Simulation summary

Co3Al2Si2 [Cmmm]; r²SCAN; cell volume V (Z = 2): 165.9 Å³
ZnHgSeTe [R3m]; GGA-PBEsol; volume of the unit cell (hexagonal axes): 340.2 Å³; number of formula units Z: 3
Al₂CuIr [P4/mmm]; DFT-LDA; conventional cell volume: 51.36 Å³; number of formula units Z: 1; volume per atom: 12.84 Å³
K2RuCl6 [I4/mmm]; r2SCAN+rVV10; unit cell volume: 448.0 Å³; number of atoms in the cell: 18
ZrTi₅N₆ [P3̄m1]; PET-OMat-S (machine-learned potential); volume of the conventional unit cell (12 atoms): 120.4 Å³
AlCoSr₂ [R3m]; r²SCAN; volume of the conventional unit cell (hexagonal axes, Z = 3): 383.4 Å³; volume per atom: 31.95 Å³
MnBiNaSe₃ [P2₁/m]; r2SCAN+rVV10; cell volume: 326.2 Å³; number of formula units Z: 2
ordered K₀.₅Na₀.₅NO₂ [P1̄]; GGA-PBEsol; conventional cell volume: 124.6 Å³; number of atoms in the cell: 8
AlAu₂Ag₄Cu₂ [Cm]; HSE; cell volume: 290.0 Å³; number of formula units Z: 2; volume per atom: 16.11 Å³
CaTaO2N [Pmc21]; optB88-vdW; volume of the conventional unit cell: 247.6 Å³; number of formula units Z: 4
ThAu2In [Fm-3m]; r²SCAN; conventional cell volume: 364.8 Å³; number of formula units Z: 4
B5P2AsSb2 [Imm2]; PET-OMAD-S+D3(BJ) (machine-learned potential); volume of the conventional unit cell (20 atoms): 277.9 Å³; volume per atom: 13.90 Å³
dithallium telluride [C2/c]; PET-OMATPES (a learned potential that was trained on r2SCAN), at its own relaxed structure and not DFT's; unit cell volume (Z = 44): 4584 Å³; volume per atom: 34.73 Å³
Mn3AuZn4 [Cmmm]; GGA-PBEsol; unit cell volume (Z = 2): 215.6 Å³
barium carbonate [R3m]; HSEsol; conventional cell volume (hexagonal axes): 218.8 Å³; number of atoms in the cell: 15; volume per atom: 14.59 Å³
ZrS2 [Fd-3m]; r²SCAN; unit cell volume (Z = 16): 1144 Å³
RuAgCsCl₆ [C2]; r2SCAN+rVV10; conventional cell volume: 564.3 Å³; number of atoms in the cell: 18
AlGeTe [R3̄m]; vdW-DF-cx; unit cell volume (hexagonal axes, Z = 6): 502.9 Å³; volume per atom: 27.94 Å³
calcium scandate [Pnma]; HSE; unit cell volume: 328.4 Å³; number of formula units Z: 4; volume per atom: 11.73 Å³
LiAg2SbCl6 [R3]; SCAN; unit cell volume (hexagonal axes): 707.8 Å³; number of formula units Z: 3
AlS [Pnnm]; GGA-PBEsol; unit cell volume: 180.6 Å³; number of atoms in the cell: 8
CuAl3Sb2Se2 [P-4m2]; HSE; cell volume: 204.2 Å³; number of formula units Z: 1
AlHfC₂ [P4/mmm]; HISS+SOC; unit cell volume (Z = 1): 45.39 Å³; volume per atom: 11.35 Å³
ordered NiIn₀.₅Al₀.₅ [P4/mmm]; DFT-LDA; unit cell volume: 52.22 Å³; number of atoms in the cell: 4